[r2SCAN] Zr20Pd3Ge9 (P63/mcm): total magnetic moment = 0.00 μB per formula unit